rock-salt GeSe, at p = 2 GPa; vdW-DF; elastic constant C11: 146.6 GPa
MgRhCuSn (F-43m); SevenNet-l3i5 (machine-learned potential); elastic constant C11: 103.1 GPa; elastic constant C12: 112.5 GPa; elastic constant C44: 36.26 GPa
AlPdSrBa (No. 160); PET-OMat-S (machine-learned potential); elastic constant C11: 22.50 GPa; elastic constant C12: 7.57 GPa; elastic constant C13: -8.73 GPa; elastic constant C33: -8.09 GPa; elastic constant C44: -0.51 GPa
Pt6Ti2B (No. 225); PET-OMat-S (machine-learned potential); elastic constant C11: 269.1 GPa; elastic constant C12: 182.4 GPa; elastic constant C44: -52.63 GPa